Calculated properties

Crystal & Space group & Functional & Unit cell volume [Å³] & Number of formula units Z & Volume per atom [Å³] \\
\hline
GaAl$_2$As$_3$ & Imm2, #44 & PET-OMAD-S (machine-learned potential) & 274.3 & 2 & 22.86 \\